DFT results

We ran r2SCAN+U on MnO6Sm2Ti (space group P21/c) (remark: 4f moments left out) and found that its net moment is 0.00 μB/formula unit.
We ran r2SCAN+U on BiMnO3 (space group Pc) and found that its net magnetic moment is 4.0 μB per formula unit.